crystal & symmetry & case & theory & result \\
\hline
Cl$_{8}$Mn$_{3}$Sn & R-3m, no. 166 & - & r2SCAN+U+rVV10 & largest sphere-integrated spin magnetic moment 4.51 μB \\
Sr5Ag2O8 & I4/mmm & at 600 K & r2SCAN meta-GGA & percentage ratio of third-order to harmonic forces under classical thermal sampling 26; four-phonon scattering as a percentage of all scattering of heat-carrying phonons 16; percentage contribution of tunneling to thermal conductivity 22 \\